First-principles data

ZnO(0001)A deposited on BaTiSi₃O₉(0001) was studied in r2SCAN+rVV10, where its shortest distance across equals 1.55 Å and its interface dipole equals 0.168 eV.
Ru₅Si₃(110) deposited on InSb(110) was studied in r2SCAN+rVV10, where its shortest distance across equals 2.59 Å and its interface dipole equals 0.585 eV.
Within r2SCAN+rVV10, rock-salt NbN(100) deposited on CuGaO₂(011̄2) is found to have a shortest distance across of 2.02 Å and an interface dipole of -0.86 eV.
Within r2SCAN+rVV10, Al(111) deposited on cubic HfO₂(111) is found to have a shortest distance across of 1.90 Å and an interface dipole of 0.313 eV.
Cmcm ZrSi(010) on I-43d Sc4C3(100) was studied in r2SCAN+rVV10, where its shortest distance across equals 1.95 Å.
Fm-3m NdSe(100) on Imma BaPbO3(100) was studied in r2SCAN+rVV10, where its shortest distance across equals 2.06 Å and its interface dipole equals -2.62 eV.
Zr₂InN(0001) deposited on Ba₄Sb₂O(001) was studied in r2SCAN+rVV10, where its shortest distance across equals 2.86 Å and its interface dipole equals 2.26 eV.
WN(101̄0) deposited on Ag₂SiS₃(001) was studied in r2SCAN+rVV10, where its shortest distance across equals 2.46 Å and its interface dipole equals -0.255 eV.
Lu(0001) deposited on WS₂(0001), fit 2 was studied in r2SCAN+rVV10, where its shortest distance across equals 2.59 Å and its interface dipole equals -1.09 eV.
Fm-3m ScAs(100) on R-3m CsICl2(11-20) was studied in r2SCAN+rVV10, where its shortest distance across equals 2.40 Å and its interface dipole equals -0.04 eV.
Within r2SCAN+rVV10, Fm-3m Pt(110) on F-43m SiGe(110) is found to have a shortest distance across of 2.29 Å and an interface dipole of 0.27 eV.
PtSi(100) deposited on NdS₂(100) was studied in r2SCAN+rVV10, where its shortest distance across equals 2.20 Å and its interface dipole equals 0.16 eV.
Mo₃B₂(100) deposited on BaZnO₂(011̄2) was studied in r2SCAN+rVV10, where its shortest distance across equals 1.94 Å and its interface dipole equals 0.98 eV.
Within r2SCAN+rVV10, TiAl₃(112) deposited on TaON(100) is found to have a shortest distance across of 1.95 Å and an interface dipole of -0.76 eV.
Within r2SCAN+rVV10, P4/mbm Hf3Si2(111) on Pnnm RuP2(001) is found to have a shortest distance across of 2.28 Å and an interface dipole of -0.98 eV.
cubic TaN(100) deposited on B(011̄2) was studied in r2SCAN+rVV10, where its shortest distance across equals 2.18 Å and its interface dipole equals -1.91 eV.